Calculated properties

orthorhombic C5HF4N (Pnma) was studied in r2SCAN+rVV10, where its constant-volume heat capacity at 50 K equals 40 J/(mol K), its constant-volume heat capacity at 100 K equals 65 J/(mol K), its constant-volume heat capacity at 200 K equals 107 J/(mol K), its constant-volume heat capacity at 298 K equals 140 J/(mol K), its constant-volume heat capacity at 600 K equals 205 J/(mol K) and its constant-volume heat capacity at 1000 K equals 240 J/(mol K).
tetragonal La-Al-Sn compound La5AlSn2 (I4/mcm) was studied in DFT-r2SCAN, where its energy above hull (E_hull) equals 58 meV atom⁻¹, its cohesive energy (E_coh) equals 4.34 eV per atom, its electronic density of states at the Fermi level N(EF) equals 0.73 per eV per atom, its γ_band equals 13.84 mJ/(mol K²), its ρ_calc equals 6.11 g/cm^3 and its formation enthalpy with spin-orbit coupling equals -0.619 eV per atom.
monoclinic Sc2TiN3 (scandium titanium nitride) (C2/m) (element: Ti) was studied in r2SCAN, harmonic, at constant volume, where its CV(298 K) from r2SCAN harmonic phonons equals 110.4 J/(mol K).
Within DFT-r2SCAN, tetragonal Mg-W-Rh compound Mg3WRh4 (I4/mmm) is found to have an energy above hull (E_hull) of 9 meV atom⁻¹, a cohesive energy (E_coh) of 4.83 eV per atom, an electronic density of states at the Fermi level N(EF) of 0.22 per eV per atom, a γ_band of 4.24 mJ/(mol K²), a ρ_calc of 9.43 g/cm^3 and a formation enthalpy with spin-orbit coupling of -0.464 eV per atom.
Within PBEsol+DMFT, tetragonal Zr-Pd-Au compound ZrPd2Au (I4/mmm) (under 5 GPa) is found to have a γ of 3.088 mJ/(mol K²).
Within PBEsol+DMFT, niobium gallium carbide MAX phase (Nb2GaC) is found to have a γ of 4.528 mJ/(mol K²).
Within DFT-r2SCAN, SrZnIn (P63/mmc) is found to have an energy above hull (E_hull) of 30 meV atom⁻¹, a cohesive energy (E_coh) of 2.31 eV per atom, an electronic density of states at the Fermi level N(EF) of 0.51 per eV per atom, a γ_band of 3.63 mJ/(mol K²) and a ρ_calc of 5.38 g/cm^3.
Within PBEsol+DMFT, tetragonal Pd-Ni compound Pd5Ni (P4/mmm) is found to have a γ of 49.296 mJ/(mol K²).